DFT results

When cubic Hf₂MnRu in Fm3̄m is calculated with r2SCAN meta-GGA, the conventional cell volume is 260.5 Å³ and the number of formula units Z is 4. We ran DFT (PBEsol) on rhombohedral KAuICl in R3m and found that its conventional cell volume (hexagonal axes) is 533.6 Å³ and its number of atoms in the cell is 12. When AuCuInGaTe4 in I-4 is calculated with DFT-LDA, the conventional cell volume (Z = 2) is 460.4 Å³. We ran DFT (PBEsol) on trigonal CuPt₃Au₃In₃ in P3m1 and found that its conventional cell volume is 185.0 Å³ and its number of atoms in the cell is 10. When rhombohedral TaCu in R3̄m is calculated with EAM (force field), the conventional cell volume (hexagonal axes, 6 atoms) is 85.91 Å³. We ran r2SCAN+U+rVV10 on monoclinic TiAsO₃ in P2₁/c and found that its conventional cell volume (60 atoms) is 789.0 Å³. When orthorhombic Ti₆NbBi in Amm2 is calculated with r2SCAN meta-GGA, the conventional cell volume is 291.5 Å³ and the number of atoms in the cell is 16. When WC-type ruthenium monoboride is calculated with optB88-vdW, the conventional cell volume (2 atoms) is 20.52 Å³ and the volume per atom is 10.26 Å³. We ran r2SCAN meta-GGA on monoclinic ReGe₂ in C2/m and found that its conventional cell volume is 193.2 Å³ and its number of atoms in the cell is 12. When ZnIn2PbO6 in P-6m2 is calculated with r2SCAN meta-GGA, the conventional cell volume is 131.7 Å³ and the number of formula units Z is 1. We ran r2SCAN meta-GGA on vacancy-ordered double perovskite potassium hexabromostannate in Fm3̄m and found that its conventional cell volume (36 atoms) is 1203 Å³. When orthorhombic VAg₂ in Immm is calculated with r2SCAN meta-GGA (remark: not the ground state; doubtful), the conventional cell volume (Z = 2) is 94.35 Å³ and the volume per atom is 15.72 Å³.